Computed values

1. monoclinic Cl4LiTl in No. 12: vdW-DF3-opt1 cell volume V (12 atoms) 280.7 Å³, volume per atom 23.39 Å³
2. orthorhombic P2Rb2Ti in No. 72: r²SCAN cell volume V (20 atoms) 639.2 Å³
3. tetragonal CdPbSe2 in No. 123: r2SCAN+SOC cell volume V 104.7 Å³, number of atoms in the cell 4
4. trigonal HNTi6 in No. 163: r²SCAN cell volume V (Z = 2) 216.3 Å³
5. SrMg2InO in P4/mmm: MACE-MPA-0 (machine-learned potential) cell volume V (Z = 1) 105.0 Å³
6. monoclinic lithium hydrogen selenide (LiHSe) in No. 9: r²SCAN cell volume V 218.9 Å³, number of formula units Z 4, volume per atom 18.24 Å³
7. monoclinic Fe2Ni3 in No. 12: MACE-MPA-0 (machine-learned potential) cell volume V (Z = 2) 113.4 Å³
8. LaPt2Au in P4/mmm: PBEsol cell volume V 75.45 Å³, number of atoms in the cell 4
9. K3Ni4Ta3O17 in P3m1: r²SCAN cell volume V (27 atoms) 293.5 Å³
10. monoclinic Bi2La4PSe in No. 10: r2SCAN+rVV10 cell volume V (8 atoms) 255.0 Å³
11. MgNi4Si2 in I4/mcm: r²SCAN cell volume V (28 atoms) 348.6 Å³
12. monoclinic barium pyrosulfate (BaS2O7) in No. 11: PBE cell volume V (20 atoms) 389.8 Å³
13. trigonal Ge2SnZr in No. 156: PET-OMAD-S (machine-learned potential) cell volume V 89.57 Å³, number of formula units Z 1
14. orthorhombic O5VW in No. 38: r²SCAN cell volume V (Z = 2) 174.8 Å³
15. orthorhombic Al3CuIrPt in No. 25: PET-OMat-S (machine-learned potential) cell volume V 100.0 Å³, number of formula units Z 1
16. tetragonal Ag2LuSi2 in No. 139: r²SCAN cell volume V 178.8 Å³, number of formula units Z 2
17. orthorhombic GaMg6Zn in No. 38: r²SCAN cell volume V (Z = 2) 322.6 Å³
18. BaMo2O6 in C2/m: r²SCAN cell volume V 272.2 Å³, number of atoms in the cell 18, volume per atom 15.12 Å³
19. cubic CoMnRuSi in No. 216: vdW-DF-cx cell volume V (16 atoms) 188.8 Å³
20. orthorhombic Ag4BaCaSn4 in No. 65: HSE12s cell volume V 524.1 Å³, number of atoms in the cell 20
21. Sc4Pd2AuIn in R-3m: MACE-MPA-0 (machine-learned potential) cell volume V (hexagonal axes) 476.1 Å³, number of formula units Z 3
22. trigonal CrSe4Te2W2 in No. 156: r2SCAN+rVV10 (remark: not the ground state; doubtful) cell volume V (Z = 1) 201.4 Å³
23. NaIrGe in I-42m: r²SCAN cell volume V (Z = 8) 448.3 Å³
24. RuCoCuGa in P4mm: HSE06 (remark: doubtful) cell volume V 52.12 Å³, number of atoms in the cell 4